Computed values

With DFT-r2SCAN, we obtain for Pt3Ga2 [R-3m, #166] a unit cell volume (hexagonal axes, Z = 6) of 502.2 Å³.
Calculations on GeTeSe [P3m1] with DFT-r2SCAN yield a unit cell volume (Z = 1) of 73.41 Å³.
Calculations on PdNiAg2 [Pmmm, #47] with EAM (force field) yield a unit cell volume of 60.52 Å³ and a number of atoms in the cell of 4.
Calculations on SrCaO2 [Pnma, #62] with rigid-ion Morse (force field) yield a unit cell volume of 254.8 Å³, a number of atoms in the cell of 16 and a volume per atom of 15.93 Å³.